First-principles data

Fe2Ge in I4/mmm by r2SCAN+rVV10 => magnetic moment 1.76 μB/atom
MoCu5O4 in P21/c by r²SCAN => magnetic moment 0.00 μB/atom
Fe11V2O4(PO4)7 in P1 by r2SCAN+U => magnetic moment 0.02 μB/atom
CaFe2Si2 in I4/mmm, +2% uniaxial strain along [100] by LDA => magnetic moment 0.53 μB/atom
Tc3Sn3Sr2Ba4O18 in P4/mbm by HSE06 => magnetic moment 0.00 μB/atom
MoCrTi2 in P4/mmm by HSE06 => magnetic moment 0.76 μB/atom
Bi2AuTb in P4/nmm by r²SCAN (remark: 4f moments left out) => magnetic moment 0.00 μB/atom
LaCo2Ir2B4 in P-4 by r²SCAN => magnetic moment 0.00 μB/atom
Nb3Mn8Si in P3m1 by r²SCAN => magnetic moment 0.00 μB/atom
PaY2Tl2Se6 in C2/m by r2SCAN+rVV10 => magnetic moment 0.09 μB/atom
KNiAu3(CN)6 in P312 by r²SCAN => magnetic moment 0.12 μB/atom
Li2MoF6 in P312 by MS-B86bl => magnetic moment 0.22 μB/atom
InScBa3N4 in C2/c by r²SCAN => magnetic moment 0.00 μB/atom
V2TiO4 in Cm by r2SCAN+U => magnetic moment 0.00 μB/atom
FeMg4STe4 in I-4 by rVV10+SOC => magnetic moment 0.40 μB/atom
Ca2ScHfO6 in P21/c by r²SCAN => magnetic moment 0.10 μB/atom
AuSiAs in R3m by r²SCAN => magnetic moment 0.00 μB/atom
VHfBr6 in P-31m, spins 120° spiral by rev-vdW-DF2 => magnetic moment 0.00 μB/atom
FeCu2SiSe4 in I-42m by r²SCAN => magnetic moment 0.00 μB/atom
Sn(PO4)F in P4/n by r²SCAN => magnetic moment 0.00 μB/atom
AmCl3 in P63/m by MS-PBEl => magnetic moment 1.50 μB/atom
Sb4Te2S in R-3m by rev-vdW-DF2 => magnetic moment 0.00 μB/atom
NiBaF6, (11-20)-cut slab, about 11 Å thick, with Br for the outermost F by optB88-vdW => magnetic moment 0.22 μB/atom
YCrB4 in Pbam by r2SCAN+rVV10 => magnetic moment 0.00 μB/atom
BiSr2F8 in Immm by r²SCAN => magnetic moment 0.00 μB/atom
IrNi3 in I4/mmm by r²SCAN => magnetic moment 0.76 μB/atom
La3AlCO4 in P4/nmm by r²SCAN => magnetic moment 0.00 μB/atom
Ni4CoFe in Pmm2 by BEEF-vdW => magnetic moment 1.15 μB/atom
Co3Fe4 in I4/mmm by mBEEF => magnetic moment 2.39 μB/atom
FeOF in I41/a by r2SCAN+U => magnetic moment 0.00 μB/atom
HfFeNi6 in P4/mmm, +2% uniaxial strain along [001] by AM05 => magnetic moment 0.57 μB/atom
ZnK2Se2 in Ibam by r²SCAN => magnetic moment 0.00 μB/atom